Computed values

Compound & Theory & Remark & Conduction offset (film less substrate) [eV] & experimental value \\
\hline
rhombohedral Bi$_2$Te$_3$(0001)/hexagonal WSe$_2$(0001) stack & r2SCAN+rVV10 with HSE06 band edges & - & -1.41 & - \\
hexagonal MoS$_2$(0001)/4H SiC(0001)A stack & r2SCAN+rVV10 with dielectric-dependent hybrid r2SCAN band edges & this method missed its lab check & -1.18 & - \\
tetragonal ZnSnAs$_2$(100)/tetragonal CdSnAs$_2$(100) stack, fit 2 & r2SCAN+rVV10 & not checked against measurements & 0.36 & - \\
chalcopyrite-type ZnSnSb$_2$(101)/chalcopyrite AgAlTe$_2$(101) stack, fit 2 & r2SCAN+rVV10 & this method missed its lab check & -1.07 & - \\
F-43m BP(110) on Pnma SnS(100) & r2SCAN+rVV10 with HSE06 band edges & - & 0.77 & - \\
F-43m InAs(110) on F-43m InP(110) & HSE06 hybrid DFT & this method missed its lab check & -0.67 & the interface of InP with InAs: conduction band offset = 0.5 eV (InP's edge is the higher) \\
tetragonal CuGaSe$_2$(110)/tetragonal CuInS$_2$(110) stack & r2SCAN+rVV10 with dielectric-dependent hybrid r2SCAN band edges & this method missed its lab check & 0.38 & - \\
I-42d ZnSnP2(101) on I-42d CuInSe2(101), fit 2 & HSE06 hybrid DFT & this method missed its lab check & 1.06 & - \\
tetragonal CuAlSe$_2$(101)/chalcopyrite MgGeP$_2$(101) stack, fit 2 & HSE06 hybrid DFT & this method missed its lab check & 0.26 & - \\
cubic ZnTe(110)/chalcopyrite CuInTe$_2$(110) stack & r2SCAN+rVV10 with HSE06 band edges & this method missed its lab check & 0.83 & - \\
B3 BeTe(110)/cubic ZnS(110) stack & HSE06 hybrid DFT & this method missed its lab check & 0.78 & - \\
rhombohedral GeTe(11-20)/tetragonal InGaAs$_2$(100) [zincblende (110)] stack & r2SCAN+rVV10 with HSE06 band edges & - & 0.78 & - \\
cubic InAs(100)/cubic ZnTe(100) stack, fit 2 & r2SCAN+rVV10 & this method missed its lab check & -1.80 & - \\
F-43m CdS(110) on I-42d CuAlTe2(110) & HSE06 hybrid DFT & this method missed its lab check & -1.57 & - \\
I-42d CuAlS2(110) on I-42d CuGaS2(110) & r2SCAN+rVV10 with dielectric-dependent hybrid r2SCAN band edges & this method missed its lab check & 0.75 & - \\